First-principles data

According to r²SCAN+rVV10, ordered LaTe0.25S0.75 (space group P63/mmc) has an elastic constant (C11) of 116 GPa, an elastic constant (C12) of 54.8 GPa, an elastic constant (C13) of 62.5 GPa, an elastic constant (C33) of 118 GPa and an elastic constant (C44) of 63.2 GPa.
At the r²SCAN+U level, Sr4Nb3MoO12 (space group Im-3m) shows an elastic constant (C11) of 341 GPa, an elastic constant (C12) of 98.0 GPa and an elastic constant (C44) of 67.3 GPa.
According to r²SCAN, henmilite Ca2Cu[B(OH)4]2(OH)4 (space group P-1) has an elastic constant (C45) of -2.2 GPa, an elastic constant (C46) of 2.0 GPa and an elastic constant (C56) of -0.3 GPa.
According to r²SCAN, ZrW6Mo (space group P4/mmm) has an elastic constant (C11) of 431 GPa, an elastic constant (C12) of 219 GPa, an elastic constant (C13) of 174 GPa, an elastic constant (C33) of 460 GPa, an elastic constant (C44) of 111 GPa and an elastic constant (C66) of 142 GPa.
According to r²SCAN, Mg3Ga4Al (space group Pmma) has an elastic constant (C11) of 80.1 GPa, an elastic constant (C12) of 46.4 GPa, an elastic constant (C13) of 41.9 GPa, an elastic constant (C22) of 72.0 GPa, an elastic constant (C23) of 48.7 GPa and an elastic constant (C33) of 83.1 GPa.
According to r²SCAN, CaLa2SnO6 (space group R3) has an elastic constant (C11) of 238 GPa, an elastic constant (C12) of 116 GPa, an elastic constant (C13) of 71.5 GPa, an elastic constant (C33) of 92.5 GPa, an elastic constant (C44) of 60.3 GPa and an elastic constant (C14) of -3.7 GPa.
According to r²SCAN+rVV10, MoP2O8 (space group P21212) has an elastic constant (C44) of 10.9 GPa, an elastic constant (C55) of 9.3 GPa and an elastic constant (C66) of 78.5 GPa.
At the r²SCAN level, IrBiAs (space group P21/c) shows an elastic constant (C11) of 231 GPa, an elastic constant (C12) of 74.8 GPa, an elastic constant (C13) of 73.0 GPa, an elastic constant (C22) of 286 GPa, an elastic constant (C23) of 66.6 GPa and an elastic constant (C33) of 240 GPa.
According to r²SCAN, Sr6IrAg (space group P-31c) has an elastic constant (C11) of 28.0 GPa, an elastic constant (C12) of 10.9 GPa, an elastic constant (C13) of 10.6 GPa, an elastic constant (C33) of 33.1 GPa, an elastic constant (C44) of 8.2 GPa and an elastic constant (C15) of -2.1 GPa.
According to r²SCAN, MnCo3Al2 (space group P-3m1) has an elastic constant (C11) of 372 GPa, an elastic constant (C12) of 107 GPa, an elastic constant (C13) of 85.6 GPa, an elastic constant (C33) of 404 GPa, an elastic constant (C44) of 104 GPa and an elastic constant (C14) of 44.6 GPa.
According to r²SCAN, Cu3Zn7 (space group C2/m) has an elastic constant (C44) of 79.0 GPa, an elastic constant (C55) of 22.8 GPa, an elastic constant (C66) of 73.9 GPa, an elastic constant (C15) of 20.8 GPa, an elastic constant (C25) of 8.4 GPa and an elastic constant (C35) of -27.8 GPa.
At the r²SCAN level, HfGe2 (space group P6222) shows an elastic constant (C11) of 255 GPa, an elastic constant (C12) of 50.9 GPa, an elastic constant (C13) of 50.4 GPa, an elastic constant (C33) of 330 GPa and an elastic constant (C44) of 75.3 GPa.
According to r²SCAN+rVV10, Ca2TeS (space group P63/mmc) has an elastic constant (C11) of 90.6 GPa, an elastic constant (C12) of 29.8 GPa, an elastic constant (C13) of 30.9 GPa, an elastic constant (C33) of 93.4 GPa and an elastic constant (C44) of 40.6 GPa.
At the r²SCAN+rVV10 level, C3H4N4 (space group P-1) shows an elastic constant (C44) of 8.0 GPa, an elastic constant (C55) of 15.3 GPa, an elastic constant (C66) of 15.7 GPa, an elastic constant (C14) of -2.2 GPa, an elastic constant (C15) of -10.8 GPa and an elastic constant (C16) of 2.8 GPa.
At the r²SCAN level, Ca6AgIn2 (space group P42/mnm) shows an elastic constant (C11) of 51.3 GPa, an elastic constant (C12) of 19.3 GPa, an elastic constant (C13) of 16.4 GPa, an elastic constant (C33) of 63.8 GPa, an elastic constant (C44) of 24.3 GPa and an elastic constant (C66) of 18.1 GPa.
At the r²SCAN level, Pd13S2 (space group P-1) shows an elastic constant (C24) of 3.6 GPa, an elastic constant (C25) of -13.5 GPa, an elastic constant (C26) of 7.8 GPa, an elastic constant (C34) of 0.7 GPa, an elastic constant (C35) of 12.7 GPa and an elastic constant (C36) of -5.4 GPa.